Sc2CuAs (P21/m) was studied in r2SCAN meta-GGA, where its wavelength (dip in reflectance) equals 570 nm and its reflectance (dip in reflectance) equals 35 %. Within r2SCAN meta-GGA, Sc2MgCu2Au2Al (P-4m2) is found to have a wavelength (dip in reflectance) of 440 nm and a reflectance (dip in reflectance) of 35 %. Ca2In3Ge2 (Cmmm) was studied in r2SCAN meta-GGA, where its wavelength (dip in reflectance) equals 460 nm and its reflectance (dip in reflectance) equals 56 %. Within r2SCAN meta-GGA, Ti3RhIr2Ga3 (P-62m) is found to have a wavelength (dip in reflectance) of 410 nm and a reflectance (dip in reflectance) of 46 %. Y2Pt4ZnGe3 (P-4m2) was studied in r2SCAN meta-GGA, where its wavelength (dip in reflectance) equals 410 nm and its reflectance (dip in reflectance) equals 36 %. Within r2SCAN meta-GGA, HfPt2Cu (I4/mmm) is found to have a wavelength (dip in reflectance) of 600 nm and a reflectance (dip in reflectance) of 48 %. Zn6GaAl12 (R-3) was studied in r2SCAN meta-GGA, where its wavelength (dip in reflectance) equals 700 nm and its reflectance (dip in reflectance) equals 79 %. La6TeSe3S2 (C2/m) was studied in r2SCAN+rVV10, where its wavelength (dip in reflectance) equals 400 nm and its reflectance (dip in reflectance) equals 11 %. Within r2SCAN meta-GGA, CaIr3Sn2 (P6/mmm) is found to have a wavelength (dip in reflectance) of 670 nm and a reflectance (dip in reflectance) of 60 %. Within r2SCAN meta-GGA, SrCu4Zn4 (I4/m) is found to have a wavelength (dip in reflectance) of 400 nm and a reflectance (dip in reflectance) of 42 %. Y2IrGe (P21/m) was studied in r2SCAN meta-GGA, where its wavelength (dip in reflectance) equals 410 nm and its reflectance (dip in reflectance) equals 40 %. Ta2Ni2Rh (P4/mbm) was studied in r2SCAN meta-GGA, where its wavelength (dip in reflectance) equals 520 nm and its reflectance (dip in reflectance) equals 47 %. Within r2SCAN+rVV10, Ba2NiBiN (P4/mmm) is found to have a wavelength (dip in reflectance) of 500 nm and a reflectance (dip in reflectance) of 34 %. NbNi4Au (F-43m) was studied in r2SCAN meta-GGA, where its wavelength (dip in reflectance) equals 580 nm and its reflectance (dip in reflectance) equals 55 %. Within r2SCAN meta-GGA, SrMgSi2 (Pnma) is found to have a wavelength (dip in reflectance) of 650 nm and a reflectance (dip in reflectance) of 41 %. Within r2SCAN meta-GGA, SrCu6Si4 (P-6m2) is found to have a wavelength (dip in reflectance) of 400 nm and a reflectance (dip in reflectance) of 46 %.